DFT results

With SevenNet-l3i5 (machine-learned potential), we obtain for Cu2ZnGeTe4 in Aem2 a shear modulus (VRH average) of 15.38 GPa, a polycrystalline Young's modulus (Hill) of 41.45 GPa, a highest Γ-point phonon frequency of the simulation cell of 208.2 cm-1, a configurational energy (I$\bar{4}$ ordering taken as zero) of 34.77 meV/atom, a ν$_{H}$ of 0.347 and a longitudinal wave velocity of the polycrystalline aggregate of 3.398 km s⁻¹.